[DFT-r2SCAN] AlMo3N5 (aluminum molybdenum nitride) (Cmc2_1): atomic volume = 10.2 Å^3/atom
[r²SCAN with HSE06 band edges] Ruddlesden–Popper Nd2Ti2O5S2, N substitutional on O (N_O), Wyckoff position 8g (0, 0.5, 0.1), chemical potential limit giving the lowest defect formation energy: defect formation energy with EF halfway between the VBM and CBM = 1.33 eV
[r²SCAN with spin–orbit coupling] K-Cd-Pb compound K2CdPb (Cmcm) (remark: The undoped crystal's own electrons and holes change the coefficient by 10 μV/K or more up to 10¹⁸ per cm³ at 300 K, up to 10²⁰ at 600 K and up to 10²⁰ at 900 K, and the second set's often at heavier doping and lower temperature too. Those values, of which some even have their sign reversed, hang on the gap, and on giving electrons and holes the same relaxation time. r2SCAN usually makes a gap too narrow. HSE06 gives these bands a gap of 0.36 eV): intrinsic charge-carrier density (ni, 300 K) = 5.4e+17 per cm³, intrinsic charge-carrier density (ni, 600 K) = 1.7e+19 per cm³, intrinsic charge-carrier density (ni, 900 K) = 7.2e+19 per cm³
[DFT-r2SCAN] Y2C3 (I-43d), (100) surface, ending in 4 C over Y2C: electron work function = 3.66 eV